Ca2MnI6 (R-3), sheet, 2 layers / r²SCAN+rVV10 / cleavage energy: 0.19 J m⁻²
Mo₃S₃SeTe₂ (Cm), 2D sheet, 1L / rVV10 / cleavage energy: 0.47 J m⁻²
BrIS₂Sc₂ (Pmm2), 2D sheet, 2 layers thick / r²SCAN+D3(BJ) / cleavage energy: 0.23 J m⁻²
Ta2TiPt2Se10 (Cm), sheet, 2 layers / rVV10 / cleavage energy: 0.49 J m⁻²
hafnium platinum selenide Hf₃PtSe₈ (C2/m), 2D sheet, 2 layers thick / HSE06+D3 / cleavage energy: 0.25 J m⁻²
CdFO₂Sb (P2₁/m), 2D sheet, 2 layers thick / HSE06+D3 / cleavage energy: 1.08 J m⁻²
Mo₂S₃Se (Pmc2₁), 2D sheet, 1L / PET-OMat-S+D3(BJ) (machine-learned potential) / cleavage energy: 0.52 J m⁻²
S₃SeSn₂ (P-1), 2D sheet, 1L / r²SCAN+D3(BJ) / cleavage energy: 0.27 J m⁻²
Mg3Sn5O8 (Cmm2), sheet, 1 layer / HSE06+D3 / cleavage energy: 0.26 J m⁻²
GeTe₆Ti (C2/m), 2D sheet, 1L / PET-OMat-S+D3(BJ) (machine-learned potential) / cleavage energy: 0.43 J m⁻²
1T-HfS₂, 2D sheet, 2 layers thick / PET-OMAD-S+D3(BJ) (machine-learned potential) / cleavage energy: 0.69 J m⁻²
LiYI4 (P2/m), sheet, 1 layer / DFT-LDA / cleavage energy: 0.12 J m⁻²